First-principles data

We ran HSE06 on gadolinium tungsten molybdenum oxide (Gd8W9Mo3O48) [R3] and found that its low-frequency dielectric constant is 6.2.
When La4Bi2O [I4/mmm] is calculated with r²SCAN+rVV10, the degree of elongation of the equilibrium particle shape is 1, the equilibrium morphology flatness is 1.37, the area-weighted mean surface energy from the Wulff construction is 0.725 J m-2 and the formation energy of a 5-nanometer particle is -1.430 eV atom⁻¹.
We ran vdW-DF2 on the (10-10) facet of Mn3Ni intermetallic [P63/mmc] (8.5 Å thick) and found that its work function φ is 5.10 eV.
We ran PBEsol+DMFT at 600 K with a fixed double counting on LiTi2Fe2Rh4Ge3 [P-3m1] (double counting: fixed, bands: pbesol, kelvin: 600) and found that its percentage of magnetic-ion-derived states at the poorer edge of the DMFT gap E_g, reported as 0 if E_g is zero or set by a wide band is 0.00 %.